Computed values

- rhombohedral Ti8C5 in R-3m: r²SCAN rms displacement at 298 K (Ti, c) 0.056 Å, rms displacement at 298 K (Ti, perpendicular to c) 0.056 Å, rms displacement at 298 K (C, c) 0.066 Å, rms displacement at 298 K (C, perpendicular to c) 0.061 Å
- orthorhombic BiCu3Se4 in Pmn21: r²SCAN rms displacement at 298 K (Bi, a) 0.146 Å, rms displacement at 298 K (Bi, b) 0.143 Å, rms displacement at 298 K (Bi, c) 0.127 Å, rms displacement at 298 K (Cu, a) 0.143 Å, rms displacement at 298 K (Cu, b) 0.142 Å, rms displacement at 298 K (Cu, c) 0.139 Å
- Ba2CaCuCr2F14 in C2/c: r2SCAN+U rms displacement at 298 K (Ba, a) 0.094 Å, rms displacement at 298 K (Ba, b) 0.099 Å, rms displacement at 298 K (Ba, c) 0.101 Å, rms displacement at 298 K (Ca, a) 0.099 Å, rms displacement at 298 K (Ca, b) 0.086 Å, rms displacement at 298 K (Ca, c) 0.083 Å
- MnTiO3 in R3c: r2SCAN+U rms displacement at 298 K (Mn, c) 0.084 Å, rms displacement at 298 K (Mn, perpendicular to c) 0.075 Å, rms displacement at 298 K (Ti, c) 0.061 Å, rms displacement at 298 K (Ti, perpendicular to c) 0.063 Å, rms displacement at 298 K (O, c) 0.080 Å, rms displacement at 298 K (O, perpendicular to c) 0.074 Å
- PrCo2Ge2 in I4/mmm: r²SCAN rms displacement at 298 K (Pr, c) 0.082 Å, rms displacement at 298 K (Pr, perpendicular to c) 0.069 Å, rms displacement at 298 K (Co, c) 0.077 Å, rms displacement at 298 K (Co, perpendicular to c) 0.073 Å, rms displacement at 298 K (Ge, c) 0.079 Å, rms displacement at 298 K (Ge, perpendicular to c) 0.070 Å
- monoclinic Ba2YSe3 in C2/m: r2SCAN+rVV10 rms displacement at 298 K (Se, a) 0.098 Å, rms displacement at 298 K (Se, b) 0.098 Å, rms displacement at 298 K (Se, c) 0.096 Å
- triclinic La4Zr3O12 in P-1: r²SCAN rms displacement at 298 K (O, a) 0.081 Å, rms displacement at 298 K (O, b) 0.082 Å, rms displacement at 298 K (O, c) 0.089 Å
- rhombohedral YbAgO2 in R-3m: r²SCAN rms displacement at 298 K (Ag, c) 0.072 Å, rms displacement at 298 K (Ag, perpendicular to c) 0.153 Å, rms displacement at 298 K (Yb, c) 0.092 Å, rms displacement at 298 K (Yb, perpendicular to c) 0.063 Å, rms displacement at 298 K (O, c) 0.077 Å, rms displacement at 298 K (O, perpendicular to c) 0.082 Å
- orthorhombic Y3RuO7 in Amm2: r²SCAN rms displacement at 298 K (O, a) 0.076 Å, rms displacement at 298 K (O, b) 0.093 Å, rms displacement at 298 K (O, c) 0.112 Å
- monoclinic BaP3 in C2/m: r²SCAN rms displacement at 298 K (Ba, a) 0.094 Å, rms displacement at 298 K (Ba, b) 0.116 Å, rms displacement at 298 K (Ba, c) 0.109 Å, rms displacement at 298 K (P, a) 0.100 Å, rms displacement at 298 K (P, b) 0.096 Å, rms displacement at 298 K (P, c) 0.109 Å
- monoclinic SrBeF4 in P21/c: r²SCAN rms displacement at 298 K (F, a) 0.123 Å, rms displacement at 298 K (F, b) 0.122 Å, rms displacement at 298 K (F, c) 0.122 Å
- orthorhombic NaMgH3 in Pnma: r²SCAN rms displacement at 298 K (Na, a) 0.144 Å, rms displacement at 298 K (Na, b) 0.143 Å, rms displacement at 298 K (Na, c) 0.136 Å, rms displacement at 298 K (Mg, a) 0.097 Å, rms displacement at 298 K (Mg, b) 0.096 Å, rms displacement at 298 K (Mg, c) 0.097 Å
- AgGaSiS4 in I-4: r²SCAN rms displacement at 298 K (Ag, c) 0.153 Å, rms displacement at 298 K (Ag, perpendicular to c) 0.149 Å, rms displacement at 298 K (Ga, c) 0.107 Å, rms displacement at 298 K (Ga, perpendicular to c) 0.100 Å, rms displacement at 298 K (Si, c) 0.095 Å, rms displacement at 298 K (Si, perpendicular to c) 0.099 Å
- rhombohedral SnNb2O6 in R3m: r²SCAN rms displacement at 298 K (Sn, c) 0.078 Å, rms displacement at 298 K (Sn, perpendicular to c) 0.145 Å, rms displacement at 298 K (Nb, c) 0.067 Å, rms displacement at 298 K (Nb, perpendicular to c) 0.074 Å, rms displacement at 298 K (O, c) 0.093 Å, rms displacement at 298 K (O, perpendicular to c) 0.096 Å
- orthorhombic CaFe4O6 in Cmcm: r2SCAN+U rms displacement at 298 K (O, a) 0.076 Å, rms displacement at 298 K (O, b) 0.078 Å, rms displacement at 298 K (O, c) 0.078 Å
- Al2Se2S in Imm2: r2SCAN+rVV10 rms displacement at 298 K (Al, a) 0.100 Å, rms displacement at 298 K (Al, b) 0.100 Å, rms displacement at 298 K (Al, c) 0.104 Å, rms displacement at 298 K (Se, a) 0.094 Å, rms displacement at 298 K (Se, b) 0.101 Å, rms displacement at 298 K (Se, c) 0.101 Å
- rhombohedral TlBiS2 in R-3m: r2SCAN+rVV10 rms displacement at 298 K (Tl, c) 0.152 Å, rms displacement at 298 K (Tl, perpendicular to c) 0.152 Å, rms displacement at 298 K (Bi, c) 0.117 Å, rms displacement at 298 K (Bi, perpendicular to c) 0.107 Å, rms displacement at 298 K (S, c) 0.115 Å, rms displacement at 298 K (S, perpendicular to c) 0.113 Å
- NaBaZrF7 in Pnma: r²SCAN rms displacement at 298 K (Zr, a) 0.089 Å, rms displacement at 298 K (Zr, b) 0.078 Å, rms displacement at 298 K (Zr, c) 0.088 Å, rms displacement at 298 K (F, a) 0.113 Å, rms displacement at 298 K (F, b) 0.115 Å, rms displacement at 298 K (F, c) 0.123 Å
- double perovskite La2CoIrO6: r2SCAN+U rms displacement at 298 K (Ir, a) 0.058 Å, rms displacement at 298 K (Ir, b) 0.058 Å, rms displacement at 298 K (Ir, c) 0.058 Å, rms displacement at 298 K (O, a) 0.086 Å, rms displacement at 298 K (O, b) 0.090 Å, rms displacement at 298 K (O, c) 0.085 Å
- orthorhombic Ca5Te4S in Immm: r2SCAN+rVV10 rms displacement at 298 K (Ca, a) 0.107 Å, rms displacement at 298 K (Ca, b) 0.128 Å, rms displacement at 298 K (Ca, c) 0.106 Å, rms displacement at 298 K (Te, a) 0.098 Å, rms displacement at 298 K (Te, b) 0.095 Å, rms displacement at 298 K (Te, c) 0.096 Å
- tetragonal AgIn5Te8 in P-42m: r2SCAN+rVV10 rms displacement at 298 K (Ag, c) 0.184 Å, rms displacement at 298 K (Ag, perpendicular to c) 0.180 Å, rms displacement at 298 K (In, c) 0.136 Å, rms displacement at 298 K (In, perpendicular to c) 0.132 Å, rms displacement at 298 K (Te, c) 0.127 Å, rms displacement at 298 K (Te, perpendicular to c) 0.133 Å
- triclinic Gd2B4O9 in P-1: r²SCAN rms displacement at 298 K (O, a) 0.068 Å, rms displacement at 298 K (O, b) 0.071 Å, rms displacement at 298 K (O, c) 0.070 Å
- tetragonal Cu2ZnSnS4 in P-42m: r²SCAN rms displacement at 298 K (Cu, c) 0.126 Å, rms displacement at 298 K (Cu, perpendicular to c) 0.123 Å, rms displacement at 298 K (Zn, c) 0.107 Å, rms displacement at 298 K (Zn, perpendicular to c) 0.105 Å, rms displacement at 298 K (Sn, c) 0.090 Å, rms displacement at 298 K (Sn, perpendicular to c) 0.089 Å
- hexagonal Sr3(BO3)P in P63/mmc: r²SCAN rms displacement at 298 K (O, c) 0.116 Å, rms displacement at 298 K (O, perpendicular to c) 0.078 Å
- monoclinic Ca2InRhO6 in P21/c: r²SCAN rms displacement at 298 K (Rh, a) 0.055 Å, rms displacement at 298 K (Rh, b) 0.054 Å, rms displacement at 298 K (Rh, c) 0.055 Å, rms displacement at 298 K (O, a) 0.084 Å, rms displacement at 298 K (O, b) 0.084 Å, rms displacement at 298 K (O, c) 0.087 Å
- monoclinic HfSi2O6 in C2/c: r²SCAN rms displacement at 298 K (O, a) 0.082 Å, rms displacement at 298 K (O, b) 0.096 Å, rms displacement at 298 K (O, c) 0.087 Å
- monoclinic Co(BF4)2 in C2/c: r2SCAN+U+rVV10 rms displacement at 298 K (Co, a) 0.129 Å, rms displacement at 298 K (Co, b) 0.143 Å, rms displacement at 298 K (Co, c) 0.115 Å, rms displacement at 298 K (B, a) 0.131 Å, rms displacement at 298 K (B, b) 0.139 Å, rms displacement at 298 K (B, c) 0.125 Å
- Cu3Ni(OH)6Cl2 in R-3m: r2SCAN+U rms displacement at 298 K (Cu, c) 0.102 Å, rms displacement at 298 K (Cu, perpendicular to c) 0.090 Å, rms displacement at 298 K (Ni, c) 0.079 Å, rms displacement at 298 K (Ni, perpendicular to c) 0.089 Å, rms displacement at 298 K (O, c) 0.101 Å, rms displacement at 298 K (O, perpendicular to c) 0.092 Å
- monoclinic La(CN2)Br in P21/m: r²SCAN rms displacement at 298 K (N, a) 0.077 Å, rms displacement at 298 K (N, b) 0.101 Å, rms displacement at 298 K (N, c) 0.104 Å, rms displacement at 298 K (Br, a) 0.091 Å, rms displacement at 298 K (Br, b) 0.101 Å, rms displacement at 298 K (Br, c) 0.098 Å
- Rh3Te2 in Cmcm: r²SCAN rms displacement at 298 K (Rh, a) 0.099 Å, rms displacement at 298 K (Rh, b) 0.078 Å, rms displacement at 298 K (Rh, c) 0.074 Å, rms displacement at 298 K (Te, a) 0.075 Å, rms displacement at 298 K (Te, b) 0.076 Å, rms displacement at 298 K (Te, c) 0.075 Å
- monoclinic Na3Mg2UTe6 in C2/m: r2SCAN+rVV10 rms displacement at 298 K (U, a) 0.097 Å, rms displacement at 298 K (U, b) 0.097 Å, rms displacement at 298 K (U, c) 0.110 Å, rms displacement at 298 K (Te, a) 0.115 Å, rms displacement at 298 K (Te, b) 0.115 Å, rms displacement at 298 K (Te, c) 0.121 Å
- orthorhombic NbSn2 in Fddd: r²SCAN rms displacement at 298 K (Nb, a) 0.067 Å, rms displacement at 298 K (Nb, b) 0.064 Å, rms displacement at 298 K (Nb, c) 0.066 Å, rms displacement at 298 K (Sn, a) 0.094 Å, rms displacement at 298 K (Sn, b) 0.096 Å, rms displacement at 298 K (Sn, c) 0.124 Å